DFT results

compound & space group & method & remark & result \\
\hline
Fe$_{2}$HfCl$_{10}$ & #12 & r2SCAN+rVV10 & - & unit cell volume 625.8 Å³; number of formula units Z 2; volume per atom 24.07 Å³ \\
MgNi$_{2}$Al & #123 & r2SCAN+rVV10 & - & unit cell volume (4 atoms) 50.50 Å³ \\
La$_{2}$O$_{2}$S & #38 & r²SCAN & - & cell volume (Z = 2) 211.6 Å³; volume per atom 21.16 Å³ \\
Hf$_{2}$N$_{2}$O & #36 & MACE-MPA-0 (machine-learned potential) & doubtful: it relaxed to a cell whose proportions differ from the given one's by over 8% & cell volume (20 atoms) 350.7 Å³; volume per atom 17.54 Å³ \\
NiGeO$_{3}$ & #148 & HSEsol & - & cell volume (hexagonal axes, Z = 6) 280.0 Å³; volume per atom 9.333 Å³ \\
Al$_{5}$GaN$_{4}$P$_{2}$ & #157 & PET-OMat-S (machine-learned potential) & - & unit cell volume 164.8 Å³; number of formula units Z 1; volume per atom 13.73 Å³ \\
Sc$_{3}$Hf$_{2}$TiN$_{6}$ & #12 & r²SCAN & - & unit cell volume 267.1 Å³; number of formula units Z 2 \\
Pd4SnAs & Pnma & r²SCAN & - & unit cell volume (24 atoms) 390.0 Å³ \\